According to TM, BiSc₂KO₆ (R3) (at 8 GPa) has an average volume per atom of 13 Å^3/atom.

According to r2SCAN, K2Pb3F8 (C2/m) has an electron density-of-states effective mass of 0.74 m_e, a CB effective density of states at 300 K of 1.6e+19 per cm³, a gap to the next-higher conduction band of 1.42 eV, a hole eff. mass of 7.0 m_e, a hole density-of-states effective mass of 11 m_e and an effective density of states in the valence band at 300 K of 8.8e+20 per cm³.

According to vdW-DF3-opt1, Cd₃Mg₃Se₅Te (P3m1) has a ΔE_f of -0.9 eV/atom.

At the r²SCAN+SOC level, electrons in Ag2CdSiS4 (Pmn21) shows a thermopower at 600 K for a doping level of 1e+18 cm⁻³ of -393 μV K⁻¹, a thermopower at 600 K for a doping level of 1e+19 cm⁻³ of -205 μV K⁻¹ and a thermopower at 600 K for a doping level of 1e+20 cm⁻³ of -68 μV K⁻¹.

At the r2SCAN level, Pr3UO6Cl3 (P63/m) (at 300 K) shows a κ_ph of 1.7 W m⁻¹ K⁻¹, a lattice contribution to thermal conductivity in the isotopically pure limit of 1.7 W m⁻¹ K⁻¹, a lattice thermal conductivity at a grain size of 100 nm of 1.4 W m⁻¹ K⁻¹, a lattice thermal diffusivity (D_lat) of 0.80 mm²/s, an isochoric heat capacity Cv of 2.12 MJ/(m³ K) and a mode-heat-capacity-weighted average anharmonic linewidth as a percentage of frequency of 3.1.

According to r2SCAN, Ga₄PdCo₃ (Pmmm) has a per-atom electron population of the occupied Ga(4p) states of 2.3 and a Ga 4p-band center vs. E_F (occupied states) of -4.69 eV.

According to r2SCAN, Sn₆V₆Nb (P6/mmm) has a net spin magnetisation including spin-orbit coupling of 1.08 μB per formula unit.

According to HSEsol, In₂Zr₂C (R3̄m) has a calculated bandgap of 0.0 eV.